Task: estimate the LDA result for AlGaBSb3 (space group Cm).
Answer: unit cell volume 288.8 Å³ and number of formula units Z 2

Q: What does PBE give for Pb4Te3S (space group Pm-3m)?
A: The volume of the unit cell is 270.2 Å³, the number of formula units Z is 1 and the volume per atom is 33.77 Å³.

Task: estimate the r2SCAN+U result for VTi2O6 (space group P42/mnm).
Answer: volume of the conventional unit cell (Z = 2) 184.3 Å³

Q: What does r²SCAN give for Mo3AlO6 (space group R-3)?
A: The cell volume V (hexagonal axes) is 715.2 Å³, the number of atoms in the cell is 60 and the volume per atom is 11.92 Å³.

Q: What does PBEsol give for LiCd (space group R-3m)?
A: The conventional cell volume (hexagonal axes, Z = 3) is 112.1 Å³ and the volume per atom is 18.68 Å³.

Task: estimate the r2SCAN+SOC result for PbTi4SiN2 (space group P-6m2).
Answer: volume of the conventional unit cell (8 atoms) 109.5 Å³

Task: estimate the MACE-MPA-0 (machine-learned potential) result for ZnMg6Se7 (space group R-3m).
Answer: conventional cell volume (hexagonal axes) 865.5 Å³ and number of formula units Z 3

Task: estimate the r2SCAN+rVV10 result for Bi2Th3N2 (space group C2/m).
Answer: cell volume V (14 atoms) 354.8 Å³ and volume per atom 25.34 Å³

Task: estimate the PBE result for VAgRb2S4 (space group Fddd).
Answer: unit cell volume (64 atoms) 1906 Å³

Q: What does r²SCAN give for WGeTi (space group C2/m)?
A: The unit-cell volume (Z = 4) is 194.6 Å³.

Q: What does HSE06 give for Fe3PtPd2 (space group Cmmm) (remark: doubtful: it relaxed to a cell whose proportions differ from the given one's by over 8%)?
A: The unit-cell volume is 172.3 Å³ and the number of atoms in the cell is 12.

Task: estimate the r²SCAN result for Fe2SrO4 (space group Cm).
Answer: cell volume 403.2 Å³ and number of atoms in the cell 28

Task: estimate the r²SCAN result for Mg2PdAl3 (space group R-3m).
Answer: cell volume (hexagonal axes, Z = 3) 308.7 Å³ and volume per atom 17.15 Å³

Task: estimate the N12 result for BiAgSr2 (space group Fm-3m).
Answer: volume of the unit cell 509.8 Å³, number of atoms in the cell 16 and volume per atom 31.86 Å³

Task: estimate the PET-OMat-S (machine-learned potential) result for Ga3As2N (space group Cmc21).
Answer: unit-cell volume 451.8 Å³ and number of formula units Z 4

Task: estimate the r²SCAN result for Pd2CuAg3 (space group P-1).
Answer: unit cell volume 186.1 Å³ and number of atoms in the cell 12

Q: What does PBEsol give for V3NbIr4 (space group I4/mmm)?
A: The cell volume V is 224.3 Å³ and the number of atoms in the cell is 16.

Q: What does LDA give for P3Sb (space group Pm)?
A: The unit cell volume is 79.25 Å³, the number of atoms in the cell is 4 and the volume per atom is 19.81 Å³.

Task: estimate the r2SCAN-L result for Mg2Pd3Sb (space group P-3m1).
Answer: unit cell volume 100.8 Å³ and number of atoms in the cell 6

Q: What does r²SCAN give for CuTi2B2 (space group Cmmm)?
A: The unit-cell volume is 107.6 Å³ and the number of formula units Z is 2.

Task: estimate the r²SCAN result for half-Heusler PbNiZr.
Answer: cell volume 237.8 Å³, number of formula units Z 4 and volume per atom 19.82 Å³

Q: What does PET-OMAD-S+D3(BJ) (machine-learned potential) give for ordered InSe0.5S0.5 (space group P3m1)?
A: The unit cell volume is 207.0 Å³ and the number of atoms in the cell is 8.

Q: What does PBEsol give for ordered In0.125Ga0.375Al0.5Sb (space group C2)?
A: The cell volume V is 949.6 Å³, the number of atoms in the cell is 32 and the volume per atom is 29.68 Å³.

Task: estimate the rVV10 result for As4Se3SBr4 (space group Cm).
Answer: cell volume V 646.2 Å³ and number of formula units Z 2